Computed values

According to r²SCAN, cubic Co₄ScZr (F4̄3m) has a log-log slope of magnetic moment versus volume of 1.66 and a bulk modulus B of 153 GPa. At the r²SCAN level, tetragonal Pt₆YZn (P4/mmm) shows an Y 4d PDOS at EF (states/eV/Y atom) of 0.20, a Pt 5d PDOS at EF (states/eV/Pt atom) of 0.90 and a Zn 3d PDOS at EF (states/eV/Zn atom) of 0.009.